- SrCr2P2 (I4/mmm): r²SCAN isochoric molar heat capacity at 50 K 28.0 J/(mol K), isochoric molar heat capacity at 100 K 65.5 J/(mol K), isochoric molar heat capacity at 200 K 101.0 J/(mol K), isochoric molar heat capacity at 298 K 113.0 J/(mol K), isochoric molar heat capacity at 600 K 121.5 J/(mol K), isochoric molar heat capacity at 1000 K 123.5 J/(mol K)